DFT results

## AuNbHf₂ (space group P4/mmm)
PBEsol+DMFT results
Sommerfeld constant: 8.916 mJ/(mol K²)

## GaRh₂Si₂ (space group C2/m)
PBEsol+DMFT results
Sommerfeld constant: 2.445 mJ/(mol K²)

## Al₃RhMg₂ (space group R3̄m), at 10 GPa
PBEsol+DMFT results
Sommerfeld constant: 4.056 mJ/(mol K²)

## Rh₆Sm₂BC (space group Fm3̄m)
PBEsol+DMFT results
Sommerfeld constant: 18.53 mJ/(mol K²)